r2SCAN+rVV10 run on hexagonal NiSb finished: volume of the unit cell (Z = 2) = 67.89 Å³, volume per atom = 16.97 Å³
DFT-r2SCAN run on Bi2CuRhO6 [P21/c] finished: volume of the unit cell (20 atoms) = 249.0 Å³, volume per atom = 12.45 Å³
DFT-r2SCAN run on Ag2NbO2(PO4) [C2/m] finished: volume of the unit cell = 533.2 Å³, number of formula units Z = 4, volume per atom = 13.33 Å³
r2SCAN+rVV10 run on Tl2In2SiS6 [I4/mcm] finished: volume of the unit cell (44 atoms) = 1139 Å³
DFT-r2SCAN run on Rb3ScAl2Sb3H3 [R3] finished: volume of the unit cell (hexagonal axes) = 1022 Å³, number of atoms in the cell = 36, volume per atom = 28.38 Å³
DFT-r2SCAN run on Pb(BF4)F [P-421m] finished: volume of the unit cell (14 atoms) = 200.3 Å³
PET-OMAD-S (machine-learned potential) run on Ga3P2As [P3m1] finished: volume of the unit cell (Z = 1) = 125.6 Å³
DFT-PBEsol run on diamond cubic Si [Fd-3m] finished: volume of the unit cell = 160.2 Å³, number of atoms in the cell = 8
DFT-PBEsol run on Zr2GeSiO8 [P3m1] finished: volume of the unit cell = 284.9 Å³, number of formula units Z = 1
MACE-MPA-0 (machine-learned potential) run on SnPb2Si5 [Cm] finished: volume of the unit cell (16 atoms) = 425.8 Å³, volume per atom = 26.61 Å³
HSE06+D3 run on C4H6I2N2Zn [Cmcm] finished: volume of the unit cell = 1060 Å³, number of atoms in the cell = 60
DFT-PBE run on Nd2MgTe4 [Fd-3m] finished: volume of the unit cell = 2122 Å³, number of atoms in the cell = 56